DFT results

ordered Al$_{0.5}$Ga$_{1.5}$O$_3$ [No. 8] by GGA-PBEsol → average linear thermal expansion coefficient at 300 K 5.026 ppm/°C, mean Gruneisen parameter ⟨γ⟩ (300 K) 0.901, Cp (300 K) 90.70 J/(mol K), entropy at 298.15 K 82.85 J/(mol K)
Au3In2Sn [Immm] by r2SCAN meta-GGA → ΔE$_{hull}$ 60 meV/atom, atomization energy per atom 3.23 eV/atom, electronic density of states at the Fermi level N(E$_F$) 0.36 per eV per atom, γ$_{bare}$ 5.16 mJ/(mol K²), mass per unit volume 11.32 g/cm^3, SOC-corrected formation energy -0.170 eV/atom
VS (vanadium monosulfide) [No. 62], uniaxially strained by +0.8% along [100] by PBEsol+DMFT → electronic heat capacity coefficient 7.818 mJ/(mol K²)
Ce$_2$ZrGeN$_5$ [No. 36] by r2SCAN meta-GGA → ΔE$_{hull}$ 8 meV/atom, atomization energy per atom 5.93 eV/atom, electronic density of states at the Fermi level N(E$_F$) 0.46 per eV per atom, γ$_{bare}$ 9.81 mJ/(mol K²), mass per unit volume 7.21 g/cm^3
SrCa2YAu4 [R-3m] by r2SCAN meta-GGA → ΔE$_{hull}$ 46 meV/atom, atomization energy per atom 3.80 eV/atom, electronic density of states at the Fermi level N(E$_F$) 0.60 per eV per atom, γ$_{bare}$ 11.28 mJ/(mol K²), mass per unit volume 8.93 g/cm^3, SOC-corrected formation energy -0.840 eV/atom
Y4Ru2Rh [R-3m] by r2SCAN meta-GGA → ΔE$_{hull}$ 73 meV/atom, atomization energy per atom 5.35 eV/atom, electronic density of states at the Fermi level N(E$_F$) 0.62 per eV per atom, γ$_{bare}$ 10.22 mJ/(mol K²), mass per unit volume 7.05 g/cm^3
Ca28Ga11 [Imm2] by r2SCAN meta-GGA → ΔE$_{hull}$ 0.0 meV/atom, atomization energy per atom 2.66 eV/atom, electronic density of states at the Fermi level N(E$_F$) 0.16 per eV per atom, γ$_{bare}$ 15.2 mJ/(mol K²), mass per unit volume 2.62 g/cm^3
BaFeNiP$_2$ [No. 22] by PBEsol+DMFT → electronic heat capacity coefficient 19.825 mJ/(mol K²)
TiSbCO$_5$ [No. 12] by PET-MAD, harmonic, at constant volume, on a structure that the potential relaxed and DFT didn't → harmonic heat capacity at 298 K by a learned potential 140.8 J/(mol K)
Co$_3$NiCu$_2$ [No. 38] by PBEsol+DMFT → electronic heat capacity coefficient 146.40 mJ/(mol K²)
a-SiC$_4$ (3.101 g/cm3) by r2SCAN+rVV10 (remark: a learned potential made the glass; the glass is under strong stress) → phonon entropy at 300 K 0.811 k_B per atom, ZPE 142 meV/atom
VW$_6$Cr [No. 65] by r2SCAN meta-GGA → ΔE$_{hull}$ 76 meV/atom, atomization energy per atom 6.97 eV/atom, electronic density of states at the Fermi level N(E$_F$) 0.43 per eV per atom, γ$_{bare}$ 8.16 mJ/(mol K²), mass per unit volume 16.62 g/cm^3, SOC-corrected formation energy 0.026 eV/atom